Computed values

formula & space group & theory & result \\
\hline
InSb$_{3}$Se$_{2}$Te$_{4}$ & Cm & SevenNet-l3i5+D3(BJ) (machine-learned potential) & volume of the conventional unit cell 586.4 Å³; number of atoms in the cell 20; volume per atom 29.32 Å³ \\
Ce$_{3}$GeTe$_{2}$ & C2/m & r²SCAN & volume of the conventional unit cell 774.5 Å³; number of formula units Z 4 \\